{"formula": "Ca2 Pd1 Pt3", "sg": "No. 166", "xc": "r2SCAN", "bandwidth of hyperbolic dispersion [eV]": 0.00, "mean imaginary part of the interband dielectric function from 800 to 2500 nm": 33}
{"formula": "BaZnGa", "sg": "P-6m2", "xc": "r2SCAN", "bandwidth of hyperbolic dispersion [eV]": 0.04, "mean imaginary part of the interband dielectric function from 800 to 2500 nm": 25}
{"formula": "As2 La3 Se1", "sg": "No. 164", "xc": "r2SCAN+rVV10", "bandwidth of hyperbolic dispersion [eV]": 0.00, "mean imaginary part of the interband dielectric function from 800 to 2500 nm": 0.43}
{"formula": "Ca2 Pd1 Sr1", "sg": "No. 62", "xc": "r2SCAN", "bandwidth of hyperbolic dispersion [eV]": 0.00, "mean imaginary part of the interband dielectric function from 800 to 2500 nm": 34}
{"formula": "Y3Mg3IrZn2", "sg": "P-62m", "xc": "r2SCAN", "bandwidth of hyperbolic dispersion [eV]": 0.00, "mean imaginary part of the interband dielectric function from 800 to 2500 nm": 33}
{"formula": "Ag2 Mg6 Zn1", "sg": "No. 164", "xc": "r2SCAN", "bandwidth of hyperbolic dispersion [eV]": 0.00, "mean imaginary part of the interband dielectric function from 800 to 2500 nm": 46}
{"formula": "TaNb2In", "sg": "P4/mmm", "xc": "r2SCAN", "bandwidth of hyperbolic dispersion [eV]": 0.00, "mean imaginary part of the interband dielectric function from 800 to 2500 nm": 47}
{"formula": "Al2 La3", "sg": "No. 71", "xc": "r2SCAN", "bandwidth of hyperbolic dispersion [eV]": 0.00, "mean imaginary part of the interband dielectric function from 800 to 2500 nm": 38}
{"formula": "Ir1 Pt1 Te3", "sg": "No. 166", "xc": "r2SCAN+rVV10", "bandwidth of hyperbolic dispersion [eV]": 0.00, "mean imaginary part of the interband dielectric function from 800 to 2500 nm": 28}
{"formula": "Al12 Ca2 Pt7", "sg": "No. 174", "xc": "r2SCAN", "bandwidth of hyperbolic dispersion [eV]": 0.00, "mean imaginary part of the interband dielectric function from 800 to 2500 nm": 39}
{"formula": "HfRhAl2", "sg": "Cmcm", "xc": "r2SCAN", "bandwidth of hyperbolic dispersion [eV]": 0.00, "mean imaginary part of the interband dielectric function from 800 to 2500 nm": 31}
{"formula": "Ba1 Pd3 Sb2", "sg": "No. 12", "xc": "r2SCAN", "bandwidth of hyperbolic dispersion [eV]": 0.00, "mean imaginary part of the interband dielectric function from 800 to 2500 nm": 28}
{"formula": "Y3GaAl2", "sg": "P-3m1", "xc": "r2SCAN", "bandwidth of hyperbolic dispersion [eV]": 0.00, "mean imaginary part of the interband dielectric function from 800 to 2500 nm": 21}
{"formula": "Ag3 Mg1 Pd12", "sg": "No. 123", "xc": "r2SCAN", "bandwidth of hyperbolic dispersion [eV]": 0.00, "mean imaginary part of the interband dielectric function from 800 to 2500 nm": 32}
{"formula": "Bi1 S4 Sr2", "sg": "No. 55", "xc": "r2SCAN+rVV10", "bandwidth of hyperbolic dispersion [eV]": 0.00, "mean imaginary part of the interband dielectric function from 800 to 2500 nm": 5.0}
{"formula": "Ge1 La2 Pd4 Zn3", "sg": "No. 115", "xc": "r2SCAN", "bandwidth of hyperbolic dispersion [eV]": 0.00, "mean imaginary part of the interband dielectric function from 800 to 2500 nm": 42}
{"formula": "Bi3 Pt4 Sn1 Sr2", "sg": "No. 115", "xc": "r2SCAN+rVV10", "bandwidth of hyperbolic dispersion [eV]": 0.00, "mean imaginary part of the interband dielectric function from 800 to 2500 nm": 30}
{"formula": "Cu1 Ga8 Mg2", "sg": "No. 123", "xc": "r2SCAN", "bandwidth of hyperbolic dispersion [eV]": 0.00, "mean imaginary part of the interband dielectric function from 800 to 2500 nm": 78}
{"formula": "Al1 Rh2 Y2", "sg": "No. 15", "xc": "r2SCAN", "bandwidth of hyperbolic dispersion [eV]": 0.00, "mean imaginary part of the interband dielectric function from 800 to 2500 nm": 40}
{"formula": "Bi1 N1 Rh1 Sr2", "sg": "No. 123", "xc": "r2SCAN+rVV10", "bandwidth of hyperbolic dispersion [eV]": 0.84, "mean imaginary part of the interband dielectric function from 800 to 2500 nm": 20}
{"formula": "Ir1 Zn8", "sg": "No. 139", "xc": "r2SCAN", "bandwidth of hyperbolic dispersion [eV]": 0.00, "mean imaginary part of the interband dielectric function from 800 to 2500 nm": 40}
{"formula": "Ag1 Au4 La5", "sg": "No. 123", "xc": "r2SCAN", "bandwidth of hyperbolic dispersion [eV]": 0.00, "mean imaginary part of the interband dielectric function from 800 to 2500 nm": 23}
{"formula": "In1 Sr2 Zn1", "sg": "No. 123", "xc": "r2SCAN", "bandwidth of hyperbolic dispersion [eV]": 0.00, "mean imaginary part of the interband dielectric function from 800 to 2500 nm": 28}
{"formula": "ScAg2Ga2", "sg": "R-3m", "xc": "r2SCAN", "bandwidth of hyperbolic dispersion [eV]": 0.00, "mean imaginary part of the interband dielectric function from 800 to 2500 nm": 34}
{"formula": "Ag1 Al3 Ga4 La2", "sg": "No. 115", "xc": "r2SCAN", "bandwidth of hyperbolic dispersion [eV]": 0.00, "mean imaginary part of the interband dielectric function from 800 to 2500 nm": 43}